First-principles data

| Crystal | Space group | Theory | Formation energy [eV atom⁻¹] | observed |
|---|---|---|---|---|
| thallium chromium titanium chloride Tl₂CrTiCl₆ | P1 | r2SCAN meta-GGA | -1.44 | - |
| SiB₂O₅ | C2 | DFT (PBE) | -2.51 | - |
| AgBiS2 | R-3m | DFT (PBE) | -0.23 | AgBiS2 (phase not stated): formation enthalpy = -118.6 kJ/mol (298 K, EMF) |
| lanthanum nickel hydride La₂Ni₅H₈ | P31m | r2SCAN meta-GGA | -0.36 | - |
| Li-Ag-In compound LiAg₆In | Fm3̄m | DFT (PBEsol) | -0.11 | - |
| K₂MgSbI | Pmmn | optB86b-vdW | -0.94 | - |
| PbFCl-type strontium fluoroiodide | - | HSEsol | -3.05 | - |
| barium silver phosphide BaAgP | I4₁md | r2SCAN+rVV10 | -0.86 | - |